CaLa2CoSn (P4/mmm) was studied in r2SCAN meta-GGA, where its shear modulus equals 29.0 GPa, its Young modulus equals 72.4 GPa, its Poisson coefficient equals 0.25, its mass density equals 5.73 g/cm^3, its hydrostatic bulk modulus equals 48.1 GPa and its universal elastic anisotropy index equals 0.05. MnPdTe (F-43m) was studied in r2SCAN meta-GGA, where its shear modulus equals 17.6 GPa, its Young modulus equals 49.5 GPa, its Poisson coefficient equals 0.41, its mass density equals 7.61 g/cm^3, its hydrostatic bulk modulus equals 89.7 GPa and its universal elastic anisotropy index equals 0.59. Within r2SCAN meta-GGA, K1 Na1 Nd1 O5 Ta1 (P4/nmm) is found to have a shear modulus of 41.0 GPa, a Young modulus of 106 GPa, a Poisson coefficient of 0.29, a mass density of 5.71 g/cm^3, a hydrostatic bulk modulus of 81.8 GPa and a universal elastic anisotropy index of 0.70. Ni15 O32 Pd1 Si8 (C2/m) was studied in r²SCAN+U, where its shear modulus equals 106 GPa and its Young modulus equals 273 GPa.